Formula & Symmetry & Theory & Result \\
\hline
SbSiTe3 & R-3 & r²SCAN+rVV10 & volume of the unit cell (hexagonal axes, 30 atoms) 972.6 Å³; volume per atom 32.42 Å³ \\
Ti2Cd & I4/mmm, #139 & r2SCAN & volume of the unit cell (Z = 2) 109.0 Å³ \\
TiSiO4 & Pmma, #51 & PBEsol & volume of the unit cell (12 atoms) 247.5 Å³ \\
BiSb & R3m, #160 & r²SCAN+rVV10 & volume of the unit cell (hexagonal axes) 199.1 Å³; number of formula units Z 3 \\
PbC2Si5 & Cm, #8 & r2SCAN & volume of the unit cell 258.3 Å³; number of atoms in the cell 16 \\
Cs2NaAs3O9 & P6_3/m, #176 & r2SCAN & volume of the unit cell (Z = 2) 549.3 Å³ \\
cubic WO3 & - & r2SCAN & volume of the unit cell (4 atoms) 55.21 Å³ \\
Y2Ag2ZrSnS8 & C2/m, #12 & r2SCAN & volume of the unit cell (Z = 2) 666.2 Å³ \\
Li3Ba3SbBi2 & P-62m, #189 & WC & volume of the unit cell 293.0 Å³; number of atoms in the cell 9 \\
Ti4Pt4SnSi3 & P-43m & r2SCAN & volume of the unit cell 210.9 Å³; number of formula units Z 1 \\
HfTiRh2As2 & P-4m2 & r²SCAN+rVV10 & volume of the unit cell 104.6 Å³; number of formula units Z 1; volume per atom 17.43 Å³ \\
CoNiSi4 & Pmmn, #59 & PBEsol & volume of the unit cell (Z = 2) 151.8 Å³ \\
GdMg4Rh5 & P4/m & r2SCAN & volume of the unit cell (10 atoms) 158.5 Å³; volume per atom 15.85 Å³ \\
Pb2HfSnO6 & Fm-3m & PBEsol & volume of the unit cell (40 atoms) 548.8 Å³ \\
Na3Tl3PuI8 & R-3m, #166 & r²SCAN+U & volume of the unit cell (hexagonal axes) 1853 Å³; number of formula units Z 3 \\
LiVOsGe & F-43m & LDA & volume of the unit cell (Z = 4) 201.6 Å³ \\
Au2CdInSn & P-6m2 & PBE+D3(BJ) & volume of the unit cell (Z = 2) 228.8 Å³; volume per atom 22.88 Å³ \\
Ca4ZrN3 & P21/m & r2SCAN & volume of the unit cell 314.2 Å³; number of atoms in the cell 16 \\
Zr2Re3Os & R-3, #148 & r2SCAN & volume of the unit cell (hexagonal axes) 1858 Å³; number of atoms in the cell 108; volume per atom 17.20 Å³ \\
MoAs2 & Cmc2_1, #36 & PET-OMat-S (machine-learned potential) & volume of the unit cell (12 atoms) 207.0 Å³ \\
scheelite-type ZrSiO4 & - & r2SCAN & volume of the unit cell 236.7 Å³; number of formula units Z 4 \\
CdZn2O3 & P3m1, #156 & BEEF-vdW & volume of the unit cell 168.6 Å³; number of formula units Z 2; volume per atom 14.05 Å³ \\
Mo2Ru5 & R-3m & r2SCAN & volume of the unit cell (hexagonal axes, Z = 3) 297.4 Å³ \\
LaAuZnGe & Cmcm, #63 & r2SCAN & volume of the unit cell (Z = 4) 349.8 Å³ \\